{"compound": "manganese tetraboride (MnB4)", "space_group": "P21/c", "method": "r2SCAN+rVV10", "rigidity modulus μ of the isotropic aggregate [GPa]": 265, "isotropic Young's modulus [GPa]": 606, "Poisson's ratio (polycrystalline average)": 0.143, "elastic modulus C11 [GPa]": 560, "elastic modulus C12 [GPa]": 84.0, "elastic modulus C13 [GPa]": 111}
{"compound": "rock salt sodium chloride", "method": "GGA-PBEsol", "rigidity modulus μ of the isotropic aggregate [GPa]": 15.3, "isotropic Young's modulus [GPa]": 38.4, "Poisson's ratio (polycrystalline average)": 0.253, "elastic modulus C11 [GPa]": 54.9, "elastic modulus C12 [GPa]": 11.4, "elastic modulus C13 [GPa]": 11.4, "lab value": "shear modulus = 14.4 GPa (298 K), Young's modulus = 40.1 GPa, Poisson's ratio = 0.25 (rock salt), C11 = 46.8 GPa (rock salt, single crystal, bending and torsion), C12 = 12.88 GPa (NaCl type, single crystal, 300 K)"}